DFT results

When Ni on W's site in WMoSe4 [Cmm2] (in the growth that favours it most) is calculated with r2SCAN+rVV10 with HSE06 band edges (remark: further charges may be stable), the formation energy with Fermi level at valence band top (charge -4) is 7.52 eV.

We ran r2SCAN with HSE06 band edges on phosphorus on the arsenic site in Ga4AsP3 [P-43m] (Δμ at the growth limit of lowest defect ΔHf) and found that its formation energy with Fermi level at valence band top (charge 0) is -0.01 eV.

We ran r2SCAN with HSE06 band edges on aluminum substituting for zinc in stannite-type Cu2ZnSnSe4 (Δμ at the growth limit of lowest defect ΔHf) and found that its formation energy with Fermi level at valence band top (charge +1) is -0.05 eV and its formation energy with Fermi level at valence band top (charge 0) is 0.55 eV.

We ran r2SCAN+rVV10 with HSE06 band edges on phosphorus on the indium site in zinc-blende InP [F-43m] (Δμ at the growth limit of lowest defect ΔHf) and found that its formation energy with Fermi level at valence band top (charge +2) is 0.23 eV, its formation energy with Fermi level at valence band top (charge +1) is 1.01 eV, its formation energy with Fermi level at valence band top (charge 0) is 2.05 eV, its formation energy with Fermi level at valence band top (charge -1) is 3.79 eV and its formation energy with Fermi level at valence band top (charge -2) is 5.58 eV.

When S vacancy in Zn3P2S8 [P-4n2] (site 8i at 0.03 0.24 0.37, in the growth that favours it most) is calculated with r2SCAN with HSE06 band edges (remark: further charges may be stable), the formation energy with Fermi level at valence band top (charge +2) is 0.28 eV, the formation energy with Fermi level at valence band top (charge +1) is 0.66 eV and the formation energy with Fermi level at valence band top (charge 0) is 1.35 eV.

We ran r2SCAN+rVV10 with HSE06 band edges on a selenium vacancy defect in AgInTeSe [I212121] (Δμ at the growth limit of lowest defect ΔHf) and found that its formation energy with Fermi level at valence band top (charge +2) is 1.30 eV, its formation energy with Fermi level at valence band top (charge -1) is 2.39 eV and its formation energy with Fermi level at valence band top (charge -2) is 3.59 eV.

When Al on Ti's site in SrTiSiO5 [C2/c] (in the growth that favours it most) is calculated with r2SCAN with HSE06 band edges, the formation energy with Fermi level at valence band top (charge 0) is 1.62 eV and the formation energy with Fermi level at valence band top (charge -1) is 2.77 eV.

We ran r2SCAN+rVV10 with HSE06 band edges on a silver vacancy defect in C6H4Ag2N8 [Pna21] (Wyckoff position 4a at (0.15, 0.79, 0.39), chemical potentials set by the host's decomposition phases) (remark: further charges may be stable) and found that its formation energy with Fermi level at valence band top (charge 0) is 0.46 eV and its formation energy with Fermi level at valence band top (charge -1) is 1.84 eV.

When a copper self-interstitial in CuBSe2 [Pna21] (Δμ at the growth limit of lowest defect ΔHf) is calculated with r2SCAN with HSE06 band edges (remark: further charges may be stable), the formation energy with Fermi level at valence band top (charge +1) is 1.25 eV and the formation energy with Fermi level at valence band top (charge 0) is 2.93 eV.

When niobium substituting for zirconium in 1T-ZrS2 [P-3m1] (Δμ at the growth limit of lowest defect ΔHf) is calculated with r2SCAN+rVV10 with HSE06 band edges, the formation energy with Fermi level at valence band top (charge +1) is -0.28 eV, the formation energy with Fermi level at valence band top (charge 0) is 0.72 eV and the formation energy with Fermi level at valence band top (charge -1) is 2.16 eV.

We ran r2SCAN with HSE06 band edges on zinc on the tin site in ZnSn2O5 (zinc tin oxide) [Cmcm] (Δμ at the growth limit of lowest defect ΔHf) (remark: further charges may be stable) and found that its formation energy with Fermi level at valence band top (charge +2) is 4.03 eV, its formation energy with Fermi level at valence band top (charge 0) is 3.44 eV, its formation energy with Fermi level at valence band top (charge -1) is 3.58 eV and its formation energy with Fermi level at valence band top (charge -2) is 5.34 eV.

When Al on Ge's site in diamond-cubic Ge [Fd-3m] (in the growth that favours it most) is calculated with r2SCAN with HSE06 band edges, the formation energy with Fermi level at valence band top (charge 0) is 0.32 eV and the formation energy with Fermi level at valence band top (charge -1) is 0.34 eV.

When fluorine substituting for oxygen in ZrGe2O6 [C2/c] (8f position, fractional coordinates 0.13, 0.49, 0.95, synthesis conditions most favouring the defect) is calculated with r2SCAN with HSE06 band edges (remark: further charges may be stable), the formation energy with Fermi level at valence band top (charge +1) is -2.74 eV, the formation energy with Fermi level at valence band top (charge 0) is 2.25 eV and the formation energy with Fermi level at valence band top (charge -1) is 5.24 eV.

We ran r2SCAN with HSE06 band edges on chlorine substituting for selenium in Ag2PSe3 [P212121] (4a (0.24, 0.2, 0.79), allowed μi giving the lowest defect ΔHf) (remark: further charges may be stable) and found that its formation energy with Fermi level at valence band top (charge +1) is 0.31 eV and its formation energy with Fermi level at valence band top (charge -1) is 1.75 eV.

When an indium self-interstitial in 3R-CuInO2 (Δμ at the growth limit of lowest defect ΔHf) is calculated with r2SCAN with HSE06 band edges (remark: further charges may be stable), the formation energy with Fermi level at valence band top (charge +3) is 2.28 eV, the formation energy with Fermi level at valence band top (charge +2) is 2.14 eV and the formation energy with Fermi level at valence band top (charge +1) is 2.60 eV.

When an iodine self-interstitial in BiI3 (bismuth iodide) [P-31m] (in equilibrium with the host's decomposition products) is calculated with r2SCAN+rVV10 with HSE06 band edges, the formation energy with Fermi level at valence band top (charge +1) is 0.55 eV, the formation energy with Fermi level at valence band top (charge 0) is 2.21 eV and the formation energy with Fermi level at valence band top (charge -1) is 3.65 eV.